Simulation summary

Q: What does r2SCAN+rVV10 give for Cd1 Ge1 Po4 Tl2 [I-42m, #121]?
A: The C11 is 35.1 GPa, the C12 is 21.8 GPa, the C13 is 18.9 GPa, the C33 is 52.5 GPa, the C44 is 14.5 GPa and the C66 is 13.6 GPa.

Q: What does DFT-r2SCAN give for Ag1 Ca1 S4 Sn2 [P2/m, #10]?
A: The C11 is 91.0 GPa, the C12 is 39.2 GPa, the C13 is 50.0 GPa, the C22 is 104 GPa, the C23 is 47.2 GPa and the C33 is 97.3 GPa.